1. TiAgB [P-3m1, #164]: MACE-MPA-0 (machine-learned potential) unit cell volume 79.41 Å³, number of formula units Z 2, volume per atom 13.23 Å³
2. PbNi2O3 [P4/nmm, #129]: r²SCAN+U cell volume (Z = 4) 313.2 Å³
3. Cu2AlSi2 [P4/nmm, #129]: r²SCAN unit cell volume (10 atoms) 142.5 Å³
4. AgNCO [Pm]: rev-vdW-DF2 unit cell volume 109.7 Å³, number of atoms in the cell 8
5. Hg5Te4Se [I-4]: r²SCAN+rVV10 cell volume 670.4 Å³, number of formula units Z 2, volume per atom 33.52 Å³
6. Mg5PdZn [P4/mmm, #123]: PBEsol+SOC cell volume V 138.5 Å³, number of atoms in the cell 7
7. LiHS [Ama2]: HSE unit cell volume 189.2 Å³, number of atoms in the cell 12
8. C3H9Br2IO [C2/c, #15]: MACE-MPA-0 (machine-learned potential) conventional cell volume 2107 Å³, number of formula units Z 8
9. MgS [R3m, #160]: PET-OMAD-S (machine-learned potential) unit-cell volume (hexagonal axes) 405.8 Å³, number of formula units Z 9
10. Ba2GeAs2 [P21/c]: r²SCAN volume of the unit cell (20 atoms) 636.2 Å³
11. InGaO3 [R32, #155]: MACE-MPA-0 (machine-learned potential) unit cell volume (hexagonal axes) 346.5 Å³, number of formula units Z 6
12. RbKSr6 [P-6m2]: GGA-PBEsol volume of the conventional unit cell 455.7 Å³, number of formula units Z 1, volume per atom 56.96 Å³